| compound | space group | case | method | remark | result |
|---|---|---|---|---|---|
| Sr<sub>2</sub>CaB<sub>2</sub>O<sub>6</sub> | C2/m, no. 12 | - | r²SCAN | - | 1D u<sub>rms</sub>(Sr) at 298 K 0.088 Å; 1D u<sub>rms</sub>(Ca) at 298 K 0.077 Å; 1D u<sub>rms</sub>(B) at 298 K 0.077 Å; 1D u<sub>rms</sub>(O) at 298 K 0.096 Å |
| Ti5CrSe6 | P-31m | - | PBEsol+DMFT | - | maximum PM-phase persistent d-shell moment 3.696 μ_B; largest instantaneous d-shell magnetic moment 3.913 μ_B |
| (010) V<sub>8</sub>BaO<sub>16</sub> surface | P-1, no. 2 | outermost layer 2 O, subsurface 2 V | r²SCAN | - | vacuum work function 5.71 eV |
| Mg6VO7 | R-3 | - | r2SCAN+U | - | calculated min. direct gap 2.71 eV |
| Ga<sub>5</sub>Yb | I4/mmm, no. 139 | - | r2SCAN+SOC | The undoped crystal's own electrons and holes change the coefficient by 10 μV/K or more up to 10²¹ per cm³ at 300 K, up to 10²¹ at 600 K and up to 10²¹ at 900 K, and the second set's often at heavier doping and lower temperature too. Those values, of which some even have their sign reversed, hang on the overlap, and on giving electrons and holes the same relaxation time. r2SCAN can close a real gap | intrinsic a-axis conductivity normalised by the relaxation time τ at 300 K 400 ×10¹⁸ per Ω m s; intrinsic a-axis conductivity normalised by the relaxation time τ at 600 K 390 ×10¹⁸ per Ω m s; intrinsic a-axis conductivity normalised by the relaxation time τ at 900 K 400 ×10¹⁸ per Ω m s; c-axis electrical conductivity per relaxation time σ/τ of the undoped material at 300 K 100 ×10¹⁸ per Ω m s; c-axis electrical conductivity per relaxation time σ/τ of the undoped material at 600 K 100 ×10¹⁸ per Ω m s; c-axis electrical conductivity per relaxation time σ/τ of the undoped material at 900 K 100 ×10¹⁸ per Ω m s |
| MgGaF5 | C2221 | - | r²SCAN | - | convex hull distance ΔE<sub>hull</sub> 17 meV atom⁻¹; cohesive energy per atom 4.56 eV/atom; density ρ 4.09 g cm⁻³ |
| (11-20) InHf<sub>2</sub>N surface | R3m, no. 160 | 6.4 Å thick film | HSE06 | - | vacuum work function 3.40 eV |
| MgTlSbBr<sub>6</sub> | P-31m, no. 162 | - | PBEsol | doubtful: it relaxed to a cell whose proportions differ from the given one's by over 8% | atomic volume 34.6 Å3/atom |
| sodium hexafluoroplatinate (Na<sub>2</sub>PtF<sub>6</sub>) | P4<sub>2</sub>/mnm, no. 136 | - | r²SCAN | - | in-plane (ab) hole effective mass 9.3 mₑ |
| Mo<sub>2</sub>N(001) (I4<sub>1</sub>/amd) on top of Cs<sub>2</sub>P<sub>3</sub>(001) (Fmmm) | - | - | r2SCAN+rVV10 with HSE06 band edges | this method failed a lab check: a barrier's change between two metals on one substrate | Schottky barrier to the conduction band 1.31 eV; Schottky barrier to the valence band 0.08 eV |
| SnMgY<sub>2</sub>O<sub>6</sub> | R3, no. 146 | - | HSE06 | - | calculated band gap E<sub>g</sub> 5.43 eV |
| Zn<sub>4</sub>CdSe<sub>5</sub> | I-4m2, no. 119 | - | r²SCAN | - | Cd 4d orbital occupancy per atom 10; centre of gravity of the occupied Cd 4d states with respect to the top of the valence band -8.01 eV; Zn 3d orbital occupancy per atom 10; centre of gravity of the occupied Zn 3d states with respect to the top of the valence band -6.40 eV; Se 4p orbital occupancy per atom 5.2; centre of gravity of the occupied Se 4p states with respect to the top of the valence band -2.39 eV |
| Pt<sub>2</sub>Te | P6<sub>3</sub>/mmc, no. 194 | iodine atom occupying a tellurium lattice site, site fraction 1/8 | r2SCAN+SOC | - | density of electronic states g(E) within roughly 0.4 eV on either side of the Fermi level 0.473 states/eV per atom |
| La3CrIn3Ge2 | P-62m | - | r²SCAN | - | formation energy per atom -0.68 eV/atom |
| C<sub>16</sub>H<sub>16</sub>ClMnN<sub>2</sub>O<sub>3</sub> | P2<sub>1</sub>, no. 4 | - | r2SCAN+rVV10 | - | C 2p orbital occupancy per atom 2.8; centre of gravity of the occupied C 2p states with respect to the top of the valence band -5.59 eV; O 2p orbital occupancy per atom 4.8; centre of gravity of the occupied O 2p states with respect to the top of the valence band -4.92 eV; Cl 3p orbital occupancy per atom 5.7; centre of gravity of the occupied Cl 3p states with respect to the top of the valence band -1.69 eV |
| V<sub>2</sub>Na<sub>5</sub>N<sub>5</sub> | C2/m, no. 12 | - | r²SCAN | - | shortest V–N bond length 1.70 Å; shortest Na–N bond length 2.40 Å |
| Ga<sub>2</sub>Pt<sub>3</sub>Ba | P6/mmm, no. 191 | - | PET-OMat-S (machine-learned potential) | without LO-TO splitting | highest phonon wavenumber at q = 0 (without LO–TO splitting) 209 cm-1 |
| GeAsSe | Pnna, no. 52 | - | r2SCAN+rVV10 | - | ∂E<sub>g</sub>/∂p -76.2 meV/GPa; calculated volume deformation potential of the band gap a<sub>V</sub> 1.72 eV; calculated derivative of the smallest direct gap with respect to ln V 2.85 eV; hydrostatic bulk modulus 22.5 GPa |
| Rb3Lu(BO3)2 | P-3m1 | - | r2SCAN+SOC | - | r2SCAN band gap with spin-orbit coupling 3.28 eV |
| Ru<sub>4</sub>V<sub>3</sub>Sc | P4/mmm, no. 123 | - | r²SCAN | - | μ_0M_s 0.15 T; spin polarization ratio at the Fermi level 57 % |
| SrCrO4 | P21/c | - | r²SCAN | - | effective mass of electrons at an angle of 2° to the crystallographic c axis 7.4 mₑ; electron effective mass along b 9.5 mₑ; effective mass of conduction electrons along a direction inclined 2° to the reciprocal lattice vector a* 14 mₑ |
| Pd<sub>2</sub>Mo | Immm, no. 71 | - | r²SCAN | - | magnetic moment 0.00 μB per atom |
| LaAg2GaAl | P4/nmm | - | r²SCAN | - | interband part of Im ε(ω) at a photon energy of 3 eV 6.7; interband part of Im ε(ω) at a photon energy of 5 eV 7.4 |
| Rh<sub>6</sub>ZrGe<sub>3</sub>P | P-6m2, no. 187 | - | r²SCAN | - | bulk modulus B<sub>0</sub> 218 GPa |
| MnTlCsCl<sub>4</sub> | P2<sub>1</sub>/m, no. 11 | - | r2SCAN+U+rVV10 | - | formation energy per atom -1.69 eV/atom |
| ScTl<sub>3</sub>F<sub>6</sub> | Fm-3m, no. 225 | mobile electrons | r2SCAN+SOC | - | S at carrier concentration 1e+18 cm⁻³ and T = 300 K -609 μV K⁻¹; S at carrier concentration 1e+19 cm⁻³ and T = 300 K -411 μV K⁻¹; S at carrier concentration 1e+20 cm⁻³ and T = 300 K -220 μV K⁻¹; S at carrier concentration 1e+21 cm⁻³ and T = 300 K -67 μV K⁻¹ |
| GaIn<sub>2</sub> | I4/mcm, no. 140 | - | r²SCAN | - | In 5s orbital occupancy per atom 1.3; occupied In 5s band center relative to the Fermi level -4.41 eV; In 5p orbital occupancy per atom 1.6; occupied In 5p band center relative to the Fermi level -3.72 eV; Ga 4s orbital occupancy per atom 1.2; occupied Ga 4s band center relative to the Fermi level -5.60 eV |
| Ni<sub>2</sub>CoHf | P4/mmm, no. 123 | - | r²SCAN | - | absorption cross section per unit volume of a small sphere in water from 400 to 700 nm 8.0 μm²/μm³; absorption cross section per unit volume of a small sphere in water from 700 to 1350 nm 2.7 μm²/μm³ |
| Ti3Ni2Au3 | P-62m | - | r²SCAN | - | modulus of the nickel nuclear quadrupole coupling e²Qq/h 16.0 MHz; highest zero-field quadrupole resonance frequency of the Ni nuclei 8.02 MHz |
| Ca<sub>2</sub>BN<sub>2</sub>Cl | R-3m, no. 166 | - | r²SCAN | - | formation energy per atom -1.75 eV/atom |
| Mo<sub>3</sub>InLiO<sub>8</sub> | P3m1, no. 156 | interstitial hydrogen, at the defect's most favorable μ limit | r2SCAN with HSE06 band edges | - | formation energy (E<sub>F</sub> = E<sub>g</sub>/2) 1.02 eV |
| C20H22N2NiO10S2 | P-1 | - | r2SCAN+rVV10 | - | electron effective mass m<sub>n</sub>* (density of states) 5.3 mₑ; N<sub>c</sub> at 300 K 3.1e+20 per cm³; energy separation to the next conduction band of the same spin 0.56 eV; separation between E<sub>c</sub>↑ and E<sub>c</sub>↓ 0.03 eV; hole effective mass 29 mₑ; hole density-of-states effective mass 10 mₑ |